DFT results

[r2SCAN] Sc5Mg2Pt2Ag (P4/mbm): states at the Fermi level per eV per atom of its element (Sc 3d) = 0.76, states at the Fermi level per eV per atom of its element (Pt 5d) = 0.068, states at the Fermi level per eV per atom of its element (Ag 4d) = 0.041
[r2SCAN] MgV2Ir3 (P4/mmm): states at the Fermi level per eV per atom of its element (V 3d) = 0.95, states at the Fermi level per eV per atom of its element (Ir 5d) = 0.34
[r2SCAN] ZrCoZn4 (No. 51): states at the Fermi level per eV per atom of its element (Zr 4d) = 0.65, states at the Fermi level per eV per atom of its element (Co 3d) = 0.76, states at the Fermi level per eV per atom of its element (Zn 3d) = 0.009
[r2SCAN] TiW3B4 (No. 25): states at the Fermi level per eV per atom of its element (Ti 3d) = 0.71, states at the Fermi level per eV per atom of its element (W 5d) = 0.54, states at the Fermi level per eV per atom of its element (B 2p) = 0.081
[r2SCAN] Ba2Pt4CuAs3 (No. 115): states at the Fermi level per eV per atom of its element (Ba 5d) = 0.37, states at the Fermi level per eV per atom of its element (Pt 5d) = 0.42, states at the Fermi level per eV per atom of its element (Cu 3d) = 0.14, states at the Fermi level per eV per atom of its element (As 4s) = 0.038, states at the Fermi level per eV per atom of its element (As 4p) = 0.46
[r2SCAN] MoMnInC (No. 164): states at the Fermi level per eV per atom of its element (Mo 4d) = 0.61, states at the Fermi level per eV per atom of its element (Mn 3d) = 0.41, states at the Fermi level per eV per atom of its element (In 5s) = 0.022, states at the Fermi level per eV per atom of its element (In 5p) = 0.11, states at the Fermi level per eV per atom of its element (C 2p) = 0.053
[r2SCAN] V2In (No. 139): states at the Fermi level per eV per atom of its element (V 3d) = 1.49, states at the Fermi level per eV per atom of its element (In 5s) = 0.027, states at the Fermi level per eV per atom of its element (In 5p) = 0.18
[r2SCAN] Y4CNSe2 (P2/m): states at the Fermi level per eV per atom of its element (Y 4d) = 0.44, states at the Fermi level per eV per atom of its element (C 2p) = 0.066, states at the Fermi level per eV per atom of its element (N 2p) = 0.039, states at the Fermi level per eV per atom of its element (Se 4p) = 0.057
[r2SCAN] MnFe2CuN (P4/mmm): states at the Fermi level per eV per atom of its element (Mn 3d) = 0.27, states at the Fermi level per eV per atom of its element (Fe 3d) = 0.59, states at the Fermi level per eV per atom of its element (Cu 3d) = 0.091, states at the Fermi level per eV per atom of its element (N 2p) = 0.11
[r2SCAN] Mn2Sn (No. 194): states at the Fermi level per eV per atom of its element (Mn 3d) = 0.53, states at the Fermi level per eV per atom of its element (Sn 5s) = 0.016, states at the Fermi level per eV per atom of its element (Sn 5p) = 0.21
[r2SCAN] SrSn (No. 63): states at the Fermi level per eV per atom of its element (Sr 4d) = 0.40, states at the Fermi level per eV per atom of its element (Sn 5s) = 0.032, states at the Fermi level per eV per atom of its element (Sn 5p) = 0.24
[r2SCAN] LaRh6Ge3As (P-6m2): states at the Fermi level per eV per atom of its element (As 4p) = 0.15